Calculated properties

SnSiGe5C [No. 8] by HISS -> volume of the conventional unit cell 321.4 Å³, number of formula units Z 2
AlMgON [No. 29] by DFT-r2SCAN -> volume of the unit cell (Z = 4) 177.8 Å³
Cd4AuZr [No. 191] by DFT-r2SCAN -> volume of the unit cell 122.1 Å³, number of atoms in the cell 6
Ru3Mo [No. 44] by PET-OMat-S (machine-learned potential) -> unit-cell volume (8 atoms) 113.9 Å³